Computed values

Crystal  Symmetry  Functional  Result
Cs<sub>3</sub>KNa<sub>2</sub>I<sub>6</sub>  C2/m  r2SCAN+rVV10  electrons per atom (filled shells, Cs 5p) 6.0; band centre from the valence band top (filled shells, Cs 5p) -7.13 eV; electrons per atom (filled shells, K 3p) 6.0; band centre from the valence band top (filled shells, K 3p) -12.29 eV; electrons per atom (filled shells, I 5p) 5.7; band centre from the valence band top (filled shells, I 5p) -0.61 eV
Y<sub>2</sub>Ru<sub>3</sub>Ag  R-3m  PET-OMat-S (machine-learned potential)  bulk modulus 137 GPa
In4SnC2Se  P-6m2  DFT (PBEsol)  energy of formation 0.5 eV/atom
RuRhCuGe  F-43m  r2SCAN meta-GGA  bulk modulus 235 GPa